Calculated properties

[TM] cubic perovskite LaFeO3 (remark: another spin order may be lower): total magnetic moment per formula unit = 2.65 μB
[r2SCAN+U] Cr2O5 in C2/c: total magnetic moment per formula unit = 2.00 μB
[SCAN] tetragonal Fe2Ru9Cu in No. 123 (remark: doubtful; another spin order may be lower): total magnetic moment per formula unit = 0.72 μB
[r2SCAN meta-GGA] rhombohedral MoBO3 in No. 167: total magnetic moment per formula unit = 0.00 μB
[r2SCAN meta-GGA] tetragonal KCo4Al2As2 in No. 123: total magnetic moment per formula unit = 0.00 μB
[DFT (PBEsol)] tetragonal Au4MnTe4 in No. 121 (remark: another spin order may be lower): total magnetic moment per formula unit = 3.89 μB
[r2SCAN+D4] monoclinic AlICl6 in No. 4: total magnetic moment per formula unit = 0.00 μB
[r2SCAN meta-GGA] Lu3Pd4 in R-3: total magnetic moment per formula unit = 0.00 μB
[r2SCAN+U] MnPdF3 in P4/mmm: total magnetic moment per formula unit = 0.00 μB
[DFT (PBEsol)] orthorhombic Hf2FeIr3 in No. 65 (remark: another spin order may be lower): total magnetic moment per formula unit = 2.09 μB
[r2SCAN+rVV10] RuCo7 in P-6m2 (remark: another spin order may be lower): total magnetic moment per formula unit = 13.34 μB
[r2SCAN+U] orthorhombic LiNi5CoO8 in No. 71: total magnetic moment per formula unit = 6.0 μB
[r2SCAN meta-GGA] tetragonal CoAu7Si2 in No. 139 (remark: another spin order may be lower): total magnetic moment per formula unit = 2.05 μB
[DFT (PBE)] tetragonal NbMnCo2As2 in No. 122: total magnetic moment per formula unit = 4.00 μB
[r2SCAN+rVV10] 36H-SiC: total magnetic moment per formula unit = 0.00 μB
[r2SCAN meta-GGA] cubic Ga8As7P in No. 216: total magnetic moment per formula unit = 0.00 μB